First-principles data

r²SCAN+U gives K5PuO6 (space group C2/m, #12) a saturation magnetization of 0.055 T.
r²SCAN gives Y10In3Sn3 (space group P-62m, #189) a saturation magnetization of 0.017 T and a spin polarization at the Fermi level of 7 %.
r²SCAN+U predicts that CuNiCrO4 (space group Imma, #74) has a saturation magnetization of 0.50 T and a spin polarization at the Fermi level of 100 %.
r²SCAN predicts that Mo2NiPt8 (space group C2/m) has a saturation magnetization of 0.075 T and a spin polarization at the Fermi level of -9 %.
r²SCAN predicts that Ce6Pt11In14 (space group C2/m) has a saturation magnetization of 0.10 T and a spin polarization at the Fermi level of 21 %.
r²SCAN predicts that Ti2Bi (space group I4/mmm, #139) has a saturation magnetization of 0.18 T and a spin polarization at the Fermi level of 5 %.
r²SCAN+rVV10 gives Rb3PbNp3Se8 (space group R-3m, #166) a saturation magnetization of 0.23 T.
r²SCAN predicts that Ba3Pt2InO9 (space group P63/mmc, #194) has a saturation magnetization of 0.045 T and a spin polarization at the Fermi level of -54 %.
r²SCAN predicts that NaCu2F6 (space group C2/m, #12) has a saturation magnetization of 0.32 T.
r²SCAN predicts that Nb4Co2C (space group Fd-3m) has a saturation magnetization of 0.42 T and a spin polarization at the Fermi level of -40 %.
r²SCAN+U+rVV10 predicts that CrNp2Cl8 (space group C2/m, #12) has a saturation magnetization of 0.17 T.
r²SCAN+U predicts that Ni3Sn(PO4)4 (space group Pm) has a saturation magnetization of 0.18 T and a spin polarization at the Fermi level of 100 %.
r²SCAN+U predicts that Na4CuPoO6 (space group C2/c, #15) has a saturation magnetization of 0.079 T.
r²SCAN predicts that RhPd9Cu2 (space group P4/mmm, #123) has a saturation magnetization of 0.26 T and a spin polarization at the Fermi level of -35 %.
r²SCAN gives FeNi2Rh (space group I-4m2) a saturation magnetization of 1.33 T and a spin polarization at the Fermi level of -58 %.
r²SCAN predicts that Sc5O (space group C2/c, #15) has a saturation magnetization of 0.076 T and a spin polarization at the Fermi level of 4 %.
r²SCAN predicts that Fe5IrSi2 (space group P-4m2, #115) has a saturation magnetization of 1.46 T and a spin polarization at the Fermi level of -26 %.
r²SCAN predicts that ScMn10Si2 (space group Cmcm, #63) has a saturation magnetization of 0.084 T and a spin polarization at the Fermi level of -12 %.
r²SCAN+rVV10 gives CuAmCl6 (space group C2/m) a saturation magnetization of 0.23 T.
r²SCAN gives MnAu7 (space group I4/mmm, #139) a saturation magnetization of 0.38 T and a spin polarization at the Fermi level of 1 %.
r²SCAN gives Fe6CoPt (space group R-3m, #166) a saturation magnetization of 2.29 T and a spin polarization at the Fermi level of -31 %.
r²SCAN predicts that Rb5ThO5 (space group C2/m, #12) has a saturation magnetization of 0.047 T and a spin polarization at the Fermi level of -100 %.
r²SCAN gives Nb2Cr (space group I4/mmm) a saturation magnetization of 0.078 T and a spin polarization at the Fermi level of -34 %.
r²SCAN+U gives NaCa2PuO6 (space group P21/c, #14) a saturation magnetization of 0.086 T.